DFT results

- Ca₂LaGa₆ (P6/mmm, No. 191): DFT-r2SCAN energy above the convex hull 16 meV per atom, cohesive energy Ec 3.45 eV per atom, density of states at the Fermi energy 0.35 per eV per atom, unrenormalized Sommerfeld coefficient γ0 7.47 mJ/(mol K²), crystallographic density Dx 5.05 g/cc
- La₃RhIrPtSn₃ (P6̄, No. 174): DFT-r2SCAN energy above the convex hull 0.0 meV per atom, cohesive energy Ec 5.44 eV per atom, density of states at the Fermi energy 0.51 per eV per atom, unrenormalized Sommerfeld coefficient γ0 10.89 mJ/(mol K²), crystallographic density Dx 9.98 g/cc, formation energy with SOC -1.006 eV per atom
- Zr₂GaAl₅ (Pbam, No. 55): DFT-r2SCAN energy above the convex hull 37 meV per atom, cohesive energy Ec 4.52 eV per atom, density of states at the Fermi energy 0.44 per eV per atom, unrenormalized Sommerfeld coefficient γ0 8.24 mJ/(mol K²), crystallographic density Dx 4.73 g/cc
- CaMnRh (P4/nmm): DFT-r2SCAN energy above the convex hull 19 meV per atom, cohesive energy Ec 3.94 eV per atom, density of states at the Fermi energy 0.36 per eV per atom, unrenormalized Sommerfeld coefficient γ0 2.55 mJ/(mol K²), crystallographic density Dx 5.34 g/cc
- CoUSe₃ (Pnma, No. 62): DFT-r2SCAN energy above the convex hull 27 meV per atom, cohesive energy Ec 4.59 eV per atom, density of states at the Fermi energy 0.28 per eV per atom, unrenormalized Sommerfeld coefficient γ0 3.30 mJ/(mol K²), crystallographic density Dx 8.48 g/cc, formation energy with SOC -1.033 eV per atom
- MgHf4InC2 (P-6m2): DFT-r2SCAN energy above the convex hull 26 meV per atom, cohesive energy Ec 6.27 eV per atom, density of states at the Fermi energy 0.39 per eV per atom, unrenormalized Sommerfeld coefficient γ0 7.28 mJ/(mol K²), crystallographic density Dx 10.16 g/cc, formation energy with SOC -0.679 eV per atom
- Ca₃AuSn₃Bi₂ (P6̄2m, No. 189): r2SCAN+rVV10 energy above the convex hull 77 meV per atom, cohesive energy Ec 3.49 eV per atom, density of states at the Fermi energy 0.45 per eV per atom, unrenormalized Sommerfeld coefficient γ0 9.54 mJ/(mol K²), crystallographic density Dx 7.14 g/cc, formation energy with SOC -0.604 eV per atom
- Mg₄PdPt₂Au (R3̄m, No. 166): DFT-r2SCAN energy above the convex hull 20 meV per atom, cohesive energy Ec 3.99 eV per atom, density of states at the Fermi energy 0.31 per eV per atom, unrenormalized Sommerfeld coefficient γ0 5.84 mJ/(mol K²), crystallographic density Dx 10.25 g/cc, formation energy with SOC -0.751 eV per atom
- Cs₃SrPu₂Cl₉ (P3̄m1, No. 164): r2SCAN+rVV10 energy above the convex hull 50 meV per atom, cohesive energy Ec 3.98 eV per atom, density of states at the Fermi energy 0.04 per eV per atom, unrenormalized Sommerfeld coefficient γ0 1.3 mJ/(mol K²), crystallographic density Dx 4.08 g/cc, formation energy with SOC -2.370 eV per atom
- AgSe₃ (I4/mmm, No. 139): DFT-r2SCAN energy above the convex hull 102 meV per atom, cohesive energy Ec 2.58 eV per atom, density of states at the Fermi energy 0.45 per eV per atom, unrenormalized Sommerfeld coefficient γ0 4.24 mJ/(mol K²), crystallographic density Dx 6.74 g/cc
- YRh₂B₂C (I4/mmm, No. 139): DFT-r2SCAN energy above the convex hull 0.0 meV per atom, cohesive energy Ec 6.51 eV per atom, density of states at the Fermi energy 0.34 per eV per atom, unrenormalized Sommerfeld coefficient γ0 4.74 mJ/(mol K²), crystallographic density Dx 7.42 g/cc
- BaCaAg₂In₂ (P3̄m1, No. 164): DFT-r2SCAN energy above the convex hull 38 meV per atom, cohesive energy Ec 2.87 eV per atom, density of states at the Fermi energy 0.85 per eV per atom, unrenormalized Sommerfeld coefficient γ0 12.00 mJ/(mol K²), crystallographic density Dx 6.03 g/cc
- La₃Ni₃Cu (Cmcm, No. 63): DFT-r2SCAN energy above the convex hull 3 meV per atom, cohesive energy Ec 4.48 eV per atom, density of states at the Fermi energy 0.70 per eV per atom, unrenormalized Sommerfeld coefficient γ0 11.48 mJ/(mol K²), crystallographic density Dx 7.62 g/cc
- Ca₅PuTe₆ (C2/m, No. 12): r2SCAN+rVV10 energy above the convex hull 24 meV per atom, cohesive energy Ec 4.31 eV per atom, density of states at the Fermi energy 0.38 per eV per atom, unrenormalized Sommerfeld coefficient γ0 10.8 mJ/(mol K²), crystallographic density Dx 5.22 g/cc, formation energy with SOC -1.796 eV per atom
- Sc₂ZrZn₃ (P4/mmm, No. 123): DFT-r2SCAN energy above the convex hull 7 meV per atom, cohesive energy Ec 3.40 eV per atom, density of states at the Fermi energy 0.64 per eV per atom, unrenormalized Sommerfeld coefficient γ0 9.12 mJ/(mol K²), crystallographic density Dx 5.67 g/cc
- Ca₄PdAg₃ (Pmm2, No. 25): DFT-r2SCAN energy above the convex hull 3 meV per atom, cohesive energy Ec 3.03 eV per atom, density of states at the Fermi energy 0.45 per eV per atom, unrenormalized Sommerfeld coefficient γ0 8.48 mJ/(mol K²), crystallographic density Dx 4.73 g/cc